Simulation summary

Formula & Functional & Axial zero-field splitting (ZFS) constant D [MHz] & Transverse ZFS E [MHz] & Fermi contact interaction for carbon-13 at C1 [MHz] \\
\hline
NV⁻ in 3C-SiC with side C and back Sn at (+0.5, +0.5, 0)% strain & VASP (PBE) & 1087 & 600 & 49.3 \\